hexagonal Ca9Te2SeC9 (space group P-62m) | r²SCAN | cell volume (21 atoms) 422.4 Å³
orthorhombic GeSe | GGA-PBEsol | cell volume 176.2 Å³ | number of atoms in the cell 8 | volume per atom 22.03 Å³